Calculated properties

1. Na2PtH4 (I4/mmm): DFT-r2SCAN ∂E_g/∂p 0.7 meV/GPa, calculated bandgap volume deformation potential α_V -0.02 eV, calculated a_V (lowest direct gap) -0.22 eV, bulk modulus B 25.5 GPa
2. MgMn5FeO12 (P1): r²SCAN+U+rVV10 ∂E_g/∂p -11.0 meV/GPa, calculated bandgap volume deformation potential α_V 0.73 eV, logarithmic volume derivative of the magnetic moment 0.14, bulk modulus B 65.8 GPa